Calculated properties

HSEsol run on inverse Heusler Mn₂CoAl, under +1.8% shear between [110] and [001] (remark: doubtful) finished: computed energy gap = 0.0 eV
r2SCAN+rVV10 run on Aea2 Si2CN4(100) on P3221 SiO2(01-11) finished: ideal work of separation (W_sep) = 2.50 J/m^2, shortest interatomic distance across the interface = 1.61 angstrom, interfacial dipole = 0.469 eV
r2SCAN+SOC run on BiZnO₂F [P4mm, tetragonal] finished: undoped electrical conductivity over relaxation time at 900 K = 0.0022 ×10¹⁸ per Ω m s
r2SCAN+rVV10 run on Tl₆AtBr₅ [C2/m, monoclinic] finished: electron DOS mass m_de = 0.53 m0, 300 K effective density of conduction-band states N_C = 9.6e+18 cm⁻³, energy separation between the two lowest conduction bands = 0.84 eV, hole effective mass m_h* = 0.44 m0, m_dh* = 0.91 m0, effective density of states for holes at T = 300 K = 2.2e+19 cm⁻³
r2SCAN run on BaYMn2O5 [P4/mmm] finished: mean atomic spin moment of manganese including its induced spin density = 4.35 μB
r2SCAN run on Zn₃MnSe₄ [P4̄3m, cubic], 300 K finished: cubic anharmonic force as a percentage of the harmonic force at classical thermal displacements = 21, four-phonon scattering as a percentage of all scattering of heat-carrying phonons = 16, percentage of κ_lat carried by phonon coherences = 2
MACE-MPA-0 (machine-learned potential) run on Mg2ZnO3 [Cmc21], (100) surface, 9.8 Å film finished: surface energy σ = 1.3 J/m^2
r2SCAN run on NiRuIr₄ [Pmmm, orthorhombic] finished: ρλ figure of merit along the worst transport axis = 7.75 ×10⁻¹⁶ Ω m²
HSE06 run on monoclinic HfO₂, Ca-Nb pair (Ca_Hf–Nb_Hf) (remark: the host may rearrange around Ca_Hf–Nb_Hf(+1); the host may rearrange around Ca_Hf(0)) finished: complex binding energy (> 0 is attractive) for Fermi level at the host's own trapped hole's level = 0.14 eV
LDA run on (100) Sc₅SbSe₄ surface [Immm, orthorhombic], t_film = 11.0 Å (remark: doubtful: it includes the strain energy of another functional's geometry) finished: surface energy σ = 0.7 J/m^2
HSE06 run on CaZrV₂O₈ [I4̄m2, tetragonal], Nb dopant on a Zr site (Nb_Zr) finished: ε(+/0) − E_v = 3.11 eV, E_c − ε(+/0) = 0.87 eV
r2SCAN with HSE06 band edges run on DyPS₄ [I4₁/acd, tetragonal], Li at an interstitial site (Liᵢ), Δμ at the growth limit of lowest defect ΔH_f (remark: further charges may be stable) finished: formation energy at the VBM for charge state +1 = -1.08 eV
r2SCAN with HSE06 band edges run on Sc₂Se₃ [C2/m, monoclinic], H at an interstitial site (Hᵢ), Δμ at the growth limit of lowest defect ΔH_f finished: formation energy with the Fermi level at midgap = 1.39 eV
r2SCAN run on BaMg₂AgIn [I4mm, tetragonal] finished: heat of formation = -0.3 eV atom⁻¹
r2SCAN with HSE06's shift run on amorphous Hf54Si24La11Ti11 oxide (remark: a learned potential made the glass) finished: computed optical gap E_opt from Tauc extrapolation = 4.66 eV, index of refraction at 633 nm = 1.949
r2SCAN run on Cu₂InGaTe₄ [I4̄, tetragonal] finished: mass density = 5.92 g/cm³, energy above the convex hull of competing phases = 4 meV/atom, cohesive energy (E_coh) = 3.11 eV atom⁻¹
MS2 run on CdSe [Fm3̄m, cubic], [001] axis strained by +1.5%, remaining dimensions unchanged finished: N(E) within ~0.2 eV of E_F = 0.223 states/eV per atom, average band velocity magnitude at E_F = 3.387 10⁵ m/s, strain energy per atom = 1.727 meV/atom, uniaxial stress (tension positive) = 1.625 GPa
r2SCAN-L run on Cu3Au-type PdCu₃ finished: lattice constant a = 3.698 angstrom; vs measured: a = 3.722 Å (L1_2)
HISS run on NiWO₄ [P1̄, triclinic] (remark: not the ground state) finished: net magnetization = 0.3 μB/atom
BEEF-vdW run on W₃TaRh₂ [Fmm2, orthorhombic] finished: volume = 16 Å³/atom
r2SCAN run on ScPSe [P4/nmm, tetragonal] finished: average Sc Bader charge = 1.72 e, average P Bader charge = -0.59 e, average Se Bader charge = -1.13 e
HSE06 run on Ge₂H₂Cl₄ [P2₁/c, monoclinic] (remark: doubtful: it includes the strain energy of another functional's geometry) finished: heat of formation = -0.6 eV atom⁻¹
r2SCAN+rVV10 run on WO₃(001) [P4/nmm]/NaN₃(011̄2) [R3̄m] junction finished: ideal work of separation (W_sep) = 0.52 J/m^2, shortest interatomic distance across the interface = 2.23 angstrom, interfacial dipole = 1.65 eV
r2SCAN run on Y₂AuGa [P2₁/m, monoclinic] finished: nearest-neighbour Au–Ga distance = 2.85 angstrom, nearest-neighbour Y–Au distance = 2.99 angstrom